Simulation summary

- KNdTe4 (space group P4/nbm): DFT-PBE volume of the conventional unit cell (Z = 2) 434.6 Å³
- calcium oxide (CaO) (space group Pm-3m): DFT (LDA) volume of the unit cell (2 atoms) 23.13 Å³
- Cd3In2Te6 (space group C2): r²SCAN+rVV10 unit cell volume 768.7 Å³, number of atoms in the cell 22
- PdPtSn (space group P21/m): PET-OMat-S (machine-learned potential) cell volume (Z = 2) 107.5 Å³, volume per atom 17.91 Å³
- BaSrZnF6 (space group Imm2): DFT-PBEsol conventional cell volume (Z = 2) 270.9 Å³
- Al3PAs2 (space group Imm2): PET-OMat-S (machine-learned potential) unit cell volume (Z = 2) 271.2 Å³
- InAlSe3 (space group Cmc21): r²SCAN+rVV10 cell volume V (20 atoms) 513.8 Å³
- Ta2Ag (space group I4/mmm): AM05 unit-cell volume 103.2 Å³, number of formula units Z 2
- FePd2Ni5 (space group I4/mmm): r²SCAN+rVV10 volume of the conventional unit cell (16 atoms) 188.4 Å³
- 1T-tin diselenide (space group P-3m1): DFT (LDA) unit cell volume (3 atoms) 73.47 Å³
- VPt6Pd (space group P4/mmm): hybrid DFT (HSE06) conventional cell volume (Z = 1) 117.8 Å³
- Rb2SrCdAs2 (space group P-4m2): DFT-PBEsol cell volume 195.5 Å³, number of formula units Z 1
- TmFeSi2 (space group Immm): DFT-PBE volume of the conventional unit cell 742.6 Å³, number of atoms in the cell 48
- α-tungsten: DFT-PBEsol conventional cell volume (2 atoms) 31.38 Å³
- A15 iron: PET-OMat-S (machine-learned potential) unit-cell volume 92.58 Å³, number of atoms in the cell 8
- Si3B2N6 (space group I-43m): DFT (r2SCAN) unit cell volume 481.8 Å³, number of atoms in the cell 44